According to GGA-PBEsol, MgGeTe₂ (No. 123) has an elastic stiffness constant C44 of 24.42 GPa, a Poisson's ratio (Voigt–Reuss–Hill average) of 0.227, a polycrystalline longitudinal sound velocity of 4.242 km s⁻¹, a vt (polycrystal) of 2.523 km s⁻¹ and an elastic-constant Debye temperature TD of 281.7 K.